Computed values

At the PBE level, ordered PbS$_{0.5}$Se$_{0.5}$ (Pmm2) shows an effective mass of electrons of 0.13 m0.
At the WC level, rock salt NaCl shows an effective mass of electrons of 0.39 m0.
According to LDA, SnSiO4 (I-4) has an effective mass of electrons of 0.56 m0.
At the r2SCAN level, Rb$_2$BiF$_5$ (P4mm) shows an effective mass of electrons of 0.78 m0.
At the r2SCAN level, Ca$_4$SO$_3$ (Pm-3m) shows an effective mass of electrons of 0.50 m0.
According to PBE, BN (F-43m) has an effective mass of electrons of 0.39 m0.
At the r2SCAN level, orthorhombic CaTiO3 (Pnma) (+2% biaxial strain in the (001) plane) shows an effective mass of electrons of 0.75 m0.
At the rev-vdW-DF2 level, WMo3Se2Te6 (P3m1) (+3% uniaxial strain along [1-100], other dimensions held) shows an effective mass of electrons of 0.79 m0.
At the RPBE level, Ca$_3$NSb (Pm-3m) (+1.6% axial strain in the [001] direction) shows an effective mass of electrons of 0.19 m0.
At the r2SCAN+D4 level, SbAsOSe2 (P21/c) shows an effective mass of electrons of 0.43 m0.
At the LAK level, BeHgS$_2$ (R3m) (+3.6% [0001] uniaxial strain, lateral dimensions fixed) shows an effective mass of electrons of 0.17 m0.
At the r2SCAN level, AgScO2 (P63/mmc) shows an effective mass of electrons of 0.59 m0.
According to r2SCAN, Ag$_2$YBiS$_4$ (R-3m) has an effective mass of electrons of 0.23 m0.
According to PBE+D4, rock salt sodium bromide (pressure: 6 GPa) has an effective mass of electrons of 0.30 m0.
According to LDA, wurtzite ZnO (P63mc) has an effective mass of electrons of 0.15 m0. Experimentally, it has an electron mass of 0.27 m_e (wurtzite).
According to PBE, cubic indium(III) phosphide (F-43m) (-3% axial strain in the [001] direction) has an effective mass of electrons of 0.04 m0. Measurements on unstrained InP (F-43m) find an electron mass of 0.077 m_e (at Γ).
At the LDA level, ordered Ga$_{0.75}$Al$_{0.25}$N (P3m1) ((0001) in-plane biaxial strain of +1%) shows an effective mass of electrons of 0.22 m0.
At the PBEsol level, vacancy-ordered double perovskite cesium tin(IV) chloride (pressure: 3 GPa) shows an effective mass of electrons of 0.41 m0.
At the PBE+D3(BJ) level, antifluorite rubidium sulphide (Fm-3m) ((001) in-plane biaxial strain of +0.8%) shows an effective mass of electrons of 0.34 m0.
According to GLLB-SC, ordered Cd$_{0.5}$Hg$_{0.5}$I$_2$ (C2/m) has an effective mass of electrons of 0.46 m0.
At the r2SCAN level, ordered Mg$_{0.4}$Zn$_{0.6}$O (Imm2) ((001) in-plane biaxial strain of -1%) shows an effective mass of electrons of 0.28 m0.
At the r2SCAN level, HfSiC$_2$ (P3m1) (-0.8% axial strain in the [1-100] direction) shows an effective mass of electrons of 0.33 m0.
According to LDA, B$_8$P$_7$N (P3m1) has an effective mass of electrons of 0.54 m0.
At the PBEsol level, yttrium thiophosphate (YPS$_4$) (I-4) (keeping the InPS$_4$ lattice) shows an effective mass of electrons of 5.76 m0.